First-principles data

We ran HSE06 with spin-orbit coupling on Sr2CdBi2 (#36) and found that its HSE06 band gap reduction due to spin-orbit coupling is 0.47 eV.